DFT results

(ClF2)(AsF6) (space group C2/c, #15)
functional: r2SCAN+rVV10
unit cell volume: 552.4 Å³
number of formula units Z: 4
volume per atom: 13.81 Å³

Pb3ZrSn2O9 (space group Cm, #8)
functional: PBEsol
unit cell volume (Z = 2): 421.6 Å³

Y5Al2Sb (space group I4/mcm, #140)
functional: r2SCAN
unit cell volume (Z = 4): 871.4 Å³

PtAl3 (space group P21/m, #11)
functional: r2SCAN
unit cell volume: 123.8 Å³
number of atoms in the cell: 8

Nb2WMo2O14 (space group C2/m)
functional: r2SCAN+rVV10
unit cell volume (Z = 2): 544.9 Å³

TiMoPbC (space group P63mc, #186)
functional: PBEsol
unit cell volume: 121.4 Å³
number of formula units Z: 2

NbWCN (space group Pm, #6)
functional: r2SCAN
unit cell volume (8 atoms): 85.39 Å³

LiNbO3-type ZnGeO3 (space group R3c, #161)
functional: rigid-ion Morse (force field)
unit cell volume (hexagonal axes): 283.4 Å³
number of atoms in the cell: 30

HgS (space group P63mc, #186)
functional: LDA
unit cell volume: 198.8 Å³
number of formula units Z: 4
volume per atom: 24.85 Å³

MgAgZn2 (space group P4/mmm, #123)
functional: vdW-DF-cx
unit cell volume: 63.98 Å³
number of atoms in the cell: 4

ordered Si0.5Ge1.5N2O (space group P1, #1)
functional: MACE-MPA-0+D3(BJ) (machine-learned potential)
unit cell volume (10 atoms): 133.7 Å³

AuGa (space group P63/mmc, #194)
functional: PBEsol
unit cell volume: 73.53 Å³
number of atoms in the cell: 4
volume per atom: 18.38 Å³

CaMn2O5 (space group Cmcm, #63)
functional: r2SCAN+U
unit cell volume (Z = 4): 338.6 Å³

NiLiAs (space group F-43m)
functional: PBEsol
unit cell volume: 165.6 Å³
number of atoms in the cell: 12

Ca4FeSe5 (space group R-3m, #166)
functional: r2SCAN
unit cell volume (hexagonal axes): 732.9 Å³
number of formula units Z: 3

B19 TiPd
functional: SCAN
unit cell volume (Z = 2): 60.71 Å³

InAl2N2As (space group I-4m2)
functional: PBEsol
unit cell volume: 187.4 Å³
number of formula units Z: 2

BiTe (space group P63/mmc)
functional: PBEsol
unit cell volume: 125.8 Å³
number of formula units Z: 2

BeBi3PS4 (space group P-43m, #215)
functional: LDA
unit cell volume (Z = 1): 210.7 Å³
volume per atom: 23.41 Å³

MoRuAl (space group P-6m2, #187)
functional: r2SCAN
unit cell volume: 43.70 Å³
number of formula units Z: 1
volume per atom: 14.57 Å³

SrEr2O4 (space group Pnma, #62)
functional: HSE06
unit cell volume (Z = 4): 397.9 Å³

SrCuScSe3 (space group Cmcm, #63)
functional: r2SCAN
unit cell volume: 545.0 Å³
number of atoms in the cell: 24
volume per atom: 22.71 Å³

NaZnP (space group Pnma, #62)
functional: r2SCAN
unit cell volume (Z = 4): 210.1 Å³

Ba2N6IBr (space group Pm)
functional: PBEsol
unit cell volume: 210.1 Å³
number of formula units Z: 1

La4Rh2In5 (space group P2/m)
functional: r2SCAN
unit cell volume (Z = 1): 299.0 Å³

Zr2Co3Ru (space group P63/mmc, #194)
functional: r2SCAN
unit cell volume: 175.3 Å³
number of atoms in the cell: 12

Li5LaSi4 (space group P4/m, #83)
functional: PBE
unit cell volume (10 atoms): 177.2 Å³

Li4Al3H13 (space group P-43m, #215)
functional: r2SCAN
unit cell volume: 455.0 Å³
number of formula units Z: 1

Ga3Al3Sb3Bi2As (space group Cm, #8)
functional: PBE
unit cell volume: 717.7 Å³
number of formula units Z: 2

RuFeCoGa (space group F-43m, #216)
functional: r2SCAN-L
unit cell volume: 201.2 Å³
number of formula units Z: 4

half-Heusler HfNiSi
functional: PW91
unit cell volume (Z = 4): 194.5 Å³

Mn15O16 (space group Pmm2, #25)
functional: r2SCAN+U
unit cell volume (62 atoms): 694.4 Å³